{"compound": "corundum-structured Al2O3(11−20)/Cu(111) interface", "method": "r2SCAN+rVV10", "remark": "this method failed a lab check: a work of adhesion's change between two substrates", "work of separation [J/m²]": 1.09, "work of adhesion (at most twice the metal's surface energy) [J/m²]": 1.09, "contact angle [degrees]": 114, "measured": "Cu on Al2O3 (α): work of adhesion 0.475 J/m² (solid metal, hydrogen atmosphere, high temperature, contact angle)"}
{"compound": "Ga(010) on KTaO3(110) (cubic perovskite structure)", "method": "r2SCAN+rVV10", "remark": "this method failed a lab check: a work of adhesion's change between two substrates", "work of separation [J/m²]": 0.86, "work of adhesion (at most twice the metal's surface energy) [J/m²]": 0.86, "contact angle [degrees]": 111}
{"compound": "ZrRh3(100) [Pm-3m] on a MoSi2(001) [I4/mmm] substrate", "method": "r2SCAN+rVV10", "work of separation [J/m²]": 5.52, "shortest distance across [Å]": 2.22, "contact potential [eV]": 0.17}
{"compound": "LaGaO3(120)/Rh(111) interface", "method": "r2SCAN+rVV10", "remark": "this method failed a lab check: a work of adhesion's change between two substrates", "work of separation [J/m²]": 1.62, "work of adhesion (at most twice the metal's surface energy) [J/m²]": 1.62, "contact angle [degrees]": 113}
{"compound": "P-6m2 WC(10-11) on P63/mmc Nb2GaC(0001)", "method": "r2SCAN+rVV10", "work of separation [J/m²]": 5.45, "shortest distance across [Å]": 2.33, "contact potential [eV]": -0.51}
{"compound": "RuAs2(101) [Pnnm] on an InP(110) [F-43m] substrate", "method": "r2SCAN+rVV10", "work of separation [J/m²]": 1.54, "shortest distance across [Å]": 2.30, "interface dipole [eV]": -0.0667}
{"compound": "ScNi2(110) [Fd-3m] on a CdF2(110) [Fm-3m] substrate", "method": "r2SCAN+rVV10", "remark": "this method failed a lab check: work of separation", "work of separation [J/m²]": 3.11}
{"compound": "CuInSe2(110) [I-42d] on a GaAs(110) [F-43m] substrate", "method": "r2SCAN+rVV10", "work of separation [J/m²]": 1.35, "shortest distance across [Å]": 2.33, "interface dipole [eV]": 0.10}
{"compound": "TiN(100) [Fm-3m] on a MnTe(10-10) [P63/mmc] substrate", "method": "r2SCAN+rVV10", "remark": "this method failed a lab check: work of separation", "work of separation [J/m²]": 0.514}
{"compound": "Na2O(111) [Fm-3m] on a MgSe(100) [Fm-3m] substrate", "method": "r2SCAN+rVV10", "work of separation [J/m²]": 0.264, "shortest distance across [Å]": 3.02, "interface dipole [eV]": -0.349}
{"compound": "TiN(100) [Fm-3m] on a BaF2(111) [Fm-3m] substrate, lattice match 3", "method": "r2SCAN+rVV10", "remark": "this method failed a lab check: work of separation", "work of separation [J/m²]": 0.548}
{"compound": "Y2BiO2(001) [I4/mmm] on an Ir(100) [Fm-3m] substrate", "method": "r2SCAN+rVV10", "work of separation [J/m²]": 4.21, "shortest distance across [Å]": 3.17, "contact potential [eV]": -1.62}
{"compound": "In(101) [I4/mmm] on an InGaAs2(112) [P-4m2] [zincblende (110)] substrate", "method": "r2SCAN+rVV10", "remark": "this method failed a lab check: work of separation", "work of separation [J/m²]": 0.72}
{"compound": "GaN(10−10)/Zn(0001) interface", "method": "r2SCAN+rVV10", "remark": "this method failed its lab check", "work of separation [J/m²]": 1.27, "work of adhesion (at most twice the metal's surface energy) [J/m²]": 1.15, "contact angle [degrees]": 0}
{"compound": "Rb2PtC2(10-10) [P-3m1] on a Si3N4(10-10) [P31c] substrate", "method": "r2SCAN+rVV10", "work of separation [J/m²]": 1.41, "shortest distance across [Å]": 1.93, "interface dipole [eV]": -3.54}
{"compound": "BiSe2(100) [C2/m] on a BaSnO3(100) [Pm-3m] substrate", "method": "r2SCAN+rVV10", "work of separation [J/m²]": 1.04, "shortest distance across [Å]": 2.35, "interface dipole [eV]": 0.877}